Computed values

r²SCAN+rVV10 gives R-3m Pt2Te3(0001) on Fddd TiSi2(001) a work of separation of 1.05 J/m², a shortest distance across of 2.69 Å and a contact potential of 1.01 eV. r²SCAN+rVV10 predicts that the P6_3/mmc Ti (10-11)/Fm-3m ScAs (100) interface has a work of separation of 2.99 J/m², a shortest distance across of 2.59 Å and a contact potential of -0.120 eV. r²SCAN+rVV10 gives the Pm-3m SrTiO3 (100)/C2/c Ta2O5 (110) interface a work of separation of 1.57 J/m², a shortest distance across of 1.85 Å and an interface dipole of -0.16 eV. r²SCAN+rVV10 gives the P4_2/mnm ZnF2 (100)/P4_12_12 TeO2 (101) interface a work of separation of 0.50 J/m², a shortest distance across of 2.00 Å and an interface dipole of 1.06 eV. r²SCAN+rVV10 gives the I4mm Pb2ZrTiO6 (110) [perovskite (100)]/I4mm BaSrTi2O6 (110) [perovskite (100)] interface a work of separation of 2.44 J/m² and a shortest distance across of 2.18 Å. r²SCAN+rVV10 predicts that the Fd-3m Gd2Ti2O7 (100)/P2/c InNbO4 (010) interface has a work of separation of 1.38 J/m², a shortest distance across of 2.08 Å and an interface dipole of 0.148 eV. r²SCAN+rVV10 predicts that the Cr (110)/TiAl-terminated Ti3AlN (111) interface has a work of separation of 4.62 J/m², a work of adhesion (at most twice the metal's surface energy) of 4.62 J/m², a contact angle of 62 degrees and a spacing of 2.21 Å. r²SCAN+rVV10 predicts that the Fm-3m Pb (111)/P4/nmm PrOI (001) interface (remark: this method failed a lab check: work of separation) has a work of separation of 0.235 J/m². r²SCAN+rVV10 gives the Fm-3m Al (100)/Pnma InSbS3 (001) interface (remark: this method failed a lab check: work of separation) a work of separation of 0.882 J/m². r²SCAN+rVV10 predicts that the Fm-3m Li2S (110)/Aem2 Bi2TeO5 (100) interface has a work of separation of 0.562 J/m², a shortest distance across of 1.90 Å and an interface dipole of 0.752 eV. r²SCAN+rVV10 gives the I4/mcm SrS2 (112)/P4_2/mnm GeO2 (100) interface a work of separation of 0.81 J/m², a shortest distance across of 2.38 Å and an interface dipole of -1.65 eV. r²SCAN+rVV10 gives the Pnma SrHfO3 (010)/Fd-3m Ge (100) interface a work of separation of 1.14 J/m², a shortest distance across of 1.87 Å and an interface dipole of -1.12 eV.